{"compound": "Fd-3m YIr2(110) on F-43m GaP(110)", "method": "r2SCAN+rVV10", "remark": "this method failed a lab check: work of separation", "work of separation [J/m²]": 2.92}
{"compound": "F-43m ZnS(110) on Cmcm BaZnOS(010)", "method": "r2SCAN+rVV10", "work of separation [J/m²]": 0.324, "shortest distance across [Å]": 2.44, "interface dipole [eV]": 0.726}
{"compound": "P4/nmm TmOI(001) on Pnma LaFeO3(100)", "method": "r2SCAN+rVV10", "work of separation [J/m²]": 0.36, "shortest distance across [Å]": 3.39, "interface dipole [eV]": -0.36}
{"compound": "Cu3Au(111) on GaN(10−10) (wurtzite structure)", "method": "r2SCAN+rVV10", "remark": "this method failed its lab check", "work of separation [J/m²]": 1.80, "work of adhesion (at most twice the metal's surface energy) [J/m²]": 1.80, "contact angle [degrees]": 84}
{"compound": "I-4 InPS4(100) on R-3c Ba3W2O9(11-20)", "method": "r2SCAN+rVV10", "work of separation [J/m²]": 0.23, "shortest distance across [Å]": 3.00, "interface dipole [eV]": 0.29}
{"compound": "Fm-3m ZrO2(110) on P-31m BaSb2O6(10-12)", "method": "r2SCAN+rVV10", "work of separation [J/m²]": 1.93, "shortest distance across [Å]": 1.97, "interface dipole [eV]": -0.82}
{"compound": "R-3m CuRhO2(01-12) on R-3m CuAlO2(01-12)", "method": "r2SCAN+rVV10", "work of separation [J/m²]": 1.71, "shortest distance across [Å]": 1.88, "interface dipole [eV]": 0.478}
{"compound": "P63/mmc PtSb(10-10) on Pna21 CdP2(100)", "method": "r2SCAN+rVV10", "remark": "this method failed a lab check: work of separation", "work of separation [J/m²]": 0.85}
{"compound": "Pm-3m KMgF3(100) on P63/mmc MoS2(0001)", "method": "r2SCAN+rVV10", "work of separation [J/m²]": 0.357, "shortest distance across [Å]": 2.88, "interface dipole [eV]": 0.295}
{"compound": "Co(0001) on MgO(001) (rock salt structure)", "method": "r2SCAN+rVV10", "remark": "this method failed a lab check: a work of adhesion's change between two substrates", "work of separation [J/m²]": 0.97, "work of adhesion (at most twice the metal's surface energy) [J/m²]": 0.97, "contact angle [degrees]": 128}
{"compound": "Cmc21 Cs2Se3(010) on F-43m GaAs(100)", "method": "r2SCAN+rVV10", "work of separation [J/m²]": 0.511, "shortest distance across [Å]": 2.44, "interface dipole [eV]": -2.24}
{"compound": "CoAl(110)–Sr-terminated SrHfO3(010) (orthorhombic perovskite type) interface", "method": "r2SCAN+rVV10", "remark": "this method failed a lab check: a work of adhesion's change between two substrates", "work of separation [J/m²]": 0.980, "work of adhesion (at most twice the metal's surface energy) [J/m²]": 0.979, "contact angle [degrees]": 129}
{"compound": "F-43m TaRuSb(110) on Pm-3m KMnF3(110), fit 2", "method": "r2SCAN+rVV10", "work of separation [J/m²]": 1.41, "shortest distance across [Å]": 2.03, "interface dipole [eV]": 0.633}
{"compound": "Fm-3m SrF2(110) on Pnma CaSnO3(001)", "method": "r2SCAN+rVV10", "work of separation [J/m²]": 0.948, "shortest distance across [Å]": 2.31, "interface dipole [eV]": -0.801}
{"compound": "Pnma CaTiO3(010) on P21/m HfS3(001)", "method": "r2SCAN+rVV10", "work of separation [J/m²]": 0.418, "shortest distance across [Å]": 2.88, "interface dipole [eV]": 0.590}
{"compound": "R-3c Al6Ge5(11-20) on R-3m YOF(0001)", "method": "r2SCAN+rVV10", "work of separation [J/m²]": 0.48, "shortest distance across [Å]": 1.85, "interface dipole [eV]": 1.59}